First-principles data

r2SCAN+rVV10 with HSE06 band edges run on GaSe [C2/m], P dopant on a Se site, 4i position, fractional coordinates 0.34, 0, 0.32 finished: ZPL of the conduction-band-to-defect transition (initial charge state 0) = 1.68 eV, lattice relaxation energy for electron capture by the 0 charge state = 0.36 eV, avg. phonon energy (e⁻ capture at q = 0) = 23 meV, lower-bound estimate of the Huang–Rhys parameter S for electron trapping in charge state 0 = 15.5, classical energy barrier to non-radiative electron capture by the defect in charge state 0 = 1.19 eV, luminescence peak if a centre of charge 0 captures an electron radiatively = 1.32 eV
r2SCAN+U run on F6Mn4O [P4_2/nmc] finished: modulus of rigidity = 40 GPa, E = 108 GPa
DFT (r2SCAN) run on Au5Sr5Zn2 [C2/m] finished: DOS at the Fermi level = 0.49 per eV per atom
DFT (r2SCAN) run on AlGe2Sc2 [Immm] finished: Sc 3d partial density of states at the Fermi level per eV per Sc atom = 0.79, Al 3p partial density of states at the Fermi level per eV per Al atom = 0.17, Ge 4s partial density of states at the Fermi level per eV per Ge atom = 0.024, Ge 4p partial density of states at the Fermi level per eV per Ge atom = 0.18